First-principles data

Ga3PBi2 (I-4m2, No. 119) was studied in DFT-LDA (remark: doubtful), where its D(E) averaged from about 0.2 eV below to about 0.2 eV above E_F equals 0.095 states/eV per atom.
Hg2Sn3S8 (C2/m, No. 12) was studied in Slack's formula on r2SCAN+rVV10's elastic constants, where its lattice thermal conductivity estimated with the Slack equation at 300 K equals 1.2 W/m·K.
LiIn (Pm-3m, No. 221) was studied in r2SCAN meta-GGA, where its D(E) averaged from about 0.2 eV below to about 0.2 eV above E_F equals 0.282 states/eV per atom, its Drude ħω_p (rms average over x, y and z) equals 8.136 eV and its directionally averaged resistivity–mean free path product equals 10.00 10⁻¹⁶ Ω m².
The (001) surface of Ta2NbGe6 (C222) (20.3 Å film) was studied in PET-OMAD-S (machine-learned potential), where its surface formation energy equals 1.8 J m-2.
Within r2SCAN meta-GGA, Ta2CAs (P63/mmc) is found to have a calculated density of 13.12 g cm⁻³, a formation energy with respect to competing phases of -1 meV atom⁻¹, an atomization energy per atom of 7.27 eV/atom and a N(E_F) of 0.29 per eV per atom.
GeSiCSn (P3m1) (-1.6% uniaxial strain along [11-20]) was studied in DFT (PBE), where its mean atomic volume equals 19 A^3/atom.
Within HSE06@PBE, BaMg2BiAs (C2/m, No. 12) is found to have a calculated electronic band gap of 1.2 eV.
RbLiMn2P2 (P4mm, No. 99) was studied in r2SCAN+rVV10, where its net magnetic moment μ equals 0.0 Bohr magnetons per atom.
V3MnP3 (C2/m, No. 12) was studied in DFT (PBE), where its maximum local spin moment equals 1.160 μB.
Within PBEsol+DMFT at 600 K, paramagnetic, Zn2Cr3O8 (R-3m) (double counting: following, kelvin: 600) is found to have an E_g (DMFT, paramagnetic) of 0.4 eV, a maximum persistent local magnetic moment along one axis in the paramagnetic state (DMFT) of 2.0 μB and a maximum DMFT instantaneous local moment √⟨m_z²⟩ of 2.36 μB.
MgAuGa (P-62m, No. 189) was studied in r2SCAN meta-GGA, where its flat-surface solar absorptance equals 28 %, its −ε_1/ε_2 at 555 nm equals 0.69, its reflectance at 555 nm equals 66 %, its T_vis (daylight, 10 nm thick film) equals 23 % and its polarization contrast in reflectance at 555 nm equals 16 points.
AgAuI2 (I4/mcm) was studied in DFT-LDA, where its frequency of the lowest Γ-point optical mode (negative values denote imaginary frequencies) equals -82.45 cm^-1.